DFT results

Formula & Symmetry & Case & Functional & Remark & Result \\
\hline
ZrGeTe$_{4}$ & Cmc2$_{1}$ & at 300 K & r2SCAN+rVV10 & - & frequency below which phonons contribute 50% of κ$_{L}$ 36 cm⁻¹; frequency below which phonons contribute 90% of κ$_{L}$ 71 cm⁻¹ \\
YCrOTe$_{2}$ & C2/m & at 300 K & r2SCAN & - & frequency below which phonons contribute 50% of κ$_{L}$ 56 cm⁻¹; frequency below which phonons contribute 90% of κ$_{L}$ 105 cm⁻¹ \\
ordered Mg$_{0.25}$Hg$_{0.5}$Cd$_{0.25}$S & I$\bar{4}$2m & at 300 K & r2SCAN+rVV10 & - & frequency below which phonons contribute 50% of κ$_{L}$ 36 cm⁻¹; frequency below which phonons contribute 90% of κ$_{L}$ 90 cm⁻¹ \\
CaAlO(BO$_{3}$) & Ccc2 & at 600 K & r2SCAN & - & frequency below which phonons contribute 50% of κ$_{L}$ 66 cm⁻¹; frequency below which phonons contribute 90% of κ$_{L}$ 537 cm⁻¹ \\
SrCaO2 & R-3m & at 300 K & r2SCAN & - & frequency below which phonons contribute 50% of κ$_{L}$ 85 cm⁻¹; frequency below which phonons contribute 90% of κ$_{L}$ 236 cm⁻¹ \\
SrNi2(AsO4)2 & R-3 & at 300 K & r2SCAN+U & - & frequency below which phonons contribute 50% of κ$_{L}$ 102 cm⁻¹; frequency below which phonons contribute 90% of κ$_{L}$ 355 cm⁻¹ \\
ordered Ge$_{0.5}$Si$_{0.5}$ & C2/m & at 300 K & r2SCAN & - & frequency below which phonons contribute 50% of κ$_{L}$ 53 cm⁻¹; frequency below which phonons contribute 90% of κ$_{L}$ 113 cm⁻¹ \\
AuF & Pnma & at 600 K & r2SCAN+rVV10 & - & frequency below which phonons contribute 50% of κ$_{L}$ 64 cm⁻¹; frequency below which phonons contribute 90% of κ$_{L}$ 159 cm⁻¹ \\
PdSe & P42/m & at 600 K & r2SCAN & - & frequency below which phonons contribute 50% of κ$_{L}$ 37 cm⁻¹; frequency below which phonons contribute 90% of κ$_{L}$ 99 cm⁻¹ \\
ordered In$_{0.5}$Al$_{0.5}$O & R$\bar{3}$m & at 300 K & r2SCAN & These force constants put the top of the spectrum at 704 cm⁻¹, where frozen waves give 798, so the fit is doubtful & frequency below which phonons contribute 50% of κ$_{L}$ 106 cm⁻¹; frequency below which phonons contribute 90% of κ$_{L}$ 357 cm⁻¹ \\
SrZnMn(PO$_{4}$)$_{2}$ & P$\bar{1}$ & at 600 K & r2SCAN+U & - & frequency below which phonons contribute 50% of κ$_{L}$ 52 cm⁻¹; frequency below which phonons contribute 90% of κ$_{L}$ 167 cm⁻¹ \\
AgScTe2O8 & Cmmm & at 600 K & r2SCAN & - & frequency below which phonons contribute 50% of κ$_{L}$ 73 cm⁻¹; frequency below which phonons contribute 90% of κ$_{L}$ 248 cm⁻¹ \\
Dy$_{4}$B$_{6}$O$_{15}$ & C2/c & at 300 K & r2SCAN & - & frequency below which phonons contribute 50% of κ$_{L}$ 63 cm⁻¹; frequency below which phonons contribute 90% of κ$_{L}$ 299 cm⁻¹ \\
eldfellite (NaFe(SO$_{4}$)$_{2}$) & - & at 300 K & r2SCAN+U & - & frequency below which phonons contribute 50% of κ$_{L}$ 75 cm⁻¹ \\
In$_{2}$Se$_{3}$ & Imm2 & at 600 K & r2SCAN+rVV10 & - & frequency below which phonons contribute 50% of κ$_{L}$ 36 cm⁻¹; frequency below which phonons contribute 90% of κ$_{L}$ 81 cm⁻¹ \\
ScIn$_{2}$AlO$_{6}$ & R3 & at 300 K & r2SCAN & - & frequency below which phonons contribute 50% of κ$_{L}$ 71 cm⁻¹; frequency below which phonons contribute 90% of κ$_{L}$ 127 cm⁻¹ \\